DFT results

| Compound | Symmetry | Theory | Bulk elastic modulus [GPa] |
|---|---|---|---|
| Y2IrNi3 | R-3m | PET-OMat-S (machine-learned potential) | 133 |